Computed values

Task: estimate the DFT-PBEsol result for Rb$_3$K$_3$Cd$_6$As$_4$P$_2$ in No. 12.
Answer: cell volume 1065 Å³ and number of formula units Z 2

Q: What does SevenNet-l3i5 (machine-learned potential) give for HgZnS$_2$ in No. 156?
A: The cell volume is 94.07 Å³ and the number of atoms in the cell is 4.

Q: What does EAM (force field) give for CoCu$_5$Al in No. 107?
A: The cell volume (14 atoms) is 174.3 Å³ and the volume per atom is 12.45 Å³.

Task: estimate the r2SCAN+rVV10 result for Hg$_2$Sn in No. 225.
Answer: cell volume 329.4 Å³ and number of formula units Z 4

Task: estimate the r2SCAN+rVV10 result for AuMo$_6$Te$_6$ in No. 5.
Answer: cell volume (Z = 2) 653.6 Å³

Q: What does DFT-r2SCAN give for Y11Sb5O28 in Pm?
A: The cell volume (44 atoms) is 586.5 Å³.

Q: What does DFT-PBE give for BaSrNI in No. 160?
A: The cell volume (hexagonal axes, 12 atoms) is 359.9 Å³.

Task: estimate the DFT-r2SCAN result for MnSc$_2$Se$_2$S$_2$ in No. 74.
Answer: cell volume (Z = 4) 639.0 Å³

Task: estimate the DFT (LDA) result for Ni$_4$MgIn$_5$Sn$_2$ in No. 111.
Answer: cell volume (12 atoms) 222.8 Å³

Q: What does PET-OMat-S (machine-learned potential) give for FeCo$_2$Sn$_3$ in No. 65?
A: The cell volume is 211.0 Å³ and the number of atoms in the cell is 12.

Task: estimate the DFT-r2SCAN result for ScZrP$_2$ in No. 123.
Answer: cell volume (4 atoms) 74.32 Å³

Task: estimate the DFT-PBEsol result for FeCoAl$_2$ in No. 123.
Answer: cell volume 45.47 Å³, number of formula units Z 1 and volume per atom 11.37 Å³

Task: estimate the DFT-r2SCAN result for HfZrCu$_2$ in No. 99.
Answer: cell volume 68.00 Å³, number of formula units Z 1 and volume per atom 17.00 Å³

Q: What does SevenNet-l3i5 (machine-learned potential) give for TiFeO$_3$ in No. 161 (remark: not the ground state)?
A: The cell volume (hexagonal axes, 30 atoms) is 326.2 Å³ and the volume per atom is 10.87 Å³.

Task: estimate the DFT-r2SCAN result for PtAg$_3$ in No. 221.
Answer: cell volume (Z = 1) 66.87 Å³

Q: What does HSE12 give for NaCuSe in No. 194?
A: The cell volume is 121.8 Å³ and the number of formula units Z is 2.

Q: What does DFT-PBEsol give for LaBiIn$_2$O$_6$ in No. 31?
A: The cell volume is 276.0 Å³ and the number of atoms in the cell is 20.

Task: estimate the r2SCAN+rVV10 result for Hf$_4$Sn$_3$Te$_3$S$_8$ in No. 143.
Answer: cell volume 518.4 Å³ and number of formula units Z 1

Q: What does DFT-PBEsol give for Ni5Sn in Cmmm?
A: The cell volume is 140.7 Å³ and the number of formula units Z is 2.

Task: estimate the DFT-PBE result for Ba5Si3 in I4/mcm.
Answer: cell volume 1195 Å³ and number of atoms in the cell 32

Task: estimate the DFT-r2SCAN result for KNa(OH)$_2$ in No. 11.
Answer: cell volume (12 atoms) 146.8 Å³

Task: estimate the SG4 result for SnGe2Si13 in P-42m.
Answer: cell volume 334.4 Å³ and number of formula units Z 1

Q: What does r2SCAN+rVV10 give for KLi$_2$(OH)$_3$ in No. 40?
A: The cell volume is 330.8 Å³ and the number of formula units Z is 4.

Q: What does DFT-PBE give for Mg2Cd2Zn3Te7 in R3m?
A: The cell volume (hexagonal axes, Z = 3) is 1380 Å³.

Q: What does DFT-r2SCAN give for Sr$_4$FeRuO$_8$ in No. 123?
A: The cell volume is 187.7 Å³ and the number of atoms in the cell is 14.

Task: estimate the MACE-MPA-0 (machine-learned potential) result for NiZnC$_6$N$_6$ in No. 225.
Answer: cell volume (Z = 4) 1099 Å³ and volume per atom 19.63 Å³

Q: What does DFT-r2SCAN give for ScCoB$_2$ in No. 38 (remark: doubtful: it relaxed to a cell whose proportions differ from the given one's by over 8%)?
A: The cell volume is 94.00 Å³ and the number of formula units Z is 2.

Q: What does DFT-PBEsol give for CuIrGeS$_4$ in No. 74?
A: The cell volume is 477.7 Å³ and the number of atoms in the cell is 28.

Task: estimate the DFT-r2SCAN result for LaFeSi$_2$ in No. 63.
Answer: cell volume 288.6 Å³ and number of atoms in the cell 16

Q: What does DFT-PBE give for NaLiVNbS$_6$ in No. 146?
A: The cell volume (hexagonal axes, Z = 3) is 694.4 Å³ and the volume per atom is 23.14 Å³.

Q: What does r2SCAN+rVV10 give for Tl$_2$AuBr$_4$ in No. 123?
A: The cell volume (7 atoms) is 235.3 Å³.

Q: What does DFT-r2SCAN give for Y$_3$Ag$_3$TiS$_8$ in No. 166?
A: The cell volume (hexagonal axes, 45 atoms) is 997.2 Å³ and the volume per atom is 22.16 Å³.